First-principles data

compound & symmetry & functional & result \\
\hline
Mg3As2I12 & #10 & hybrid DFT (HSE06) & cell volume V (17 atoms) 679.5 Å³; volume per atom 39.97 Å³ \\
Sr2Rh4GeBi3 & P-4m2 & DFT (r2SCAN) & volume of the conventional unit cell (10 atoms) 227.6 Å³; volume per atom 22.76 Å³ \\
Ti2GeSeS4 & #11 & DFT (r2SCAN) & volume of the conventional unit cell (16 atoms) 343.0 Å³; volume per atom 21.44 Å³ \\
Sc4TaCd5 & #123 & MACE-MPA-0 (machine-learned potential) & volume of the unit cell (10 atoms) 215.2 Å³ \\
Ag2BeGeSe4 & #82 & DFT (r2SCAN) & unit cell volume 368.3 Å³; number of formula units Z 2 \\
Ni4CuSn & #12 & DFT (r2SCAN) & volume of the conventional unit cell 144.9 Å³; number of atoms in the cell 12; volume per atom 12.08 Å³ \\
Zr3Te2 & I4/mmm & DFT (r2SCAN) & volume of the conventional unit cell (10 atoms) 265.6 Å³ \\
Cs4Sb2Br3Cl9 & #35 & HSEsol & conventional cell volume (36 atoms) 1179 Å³; volume per atom 32.76 Å³ \\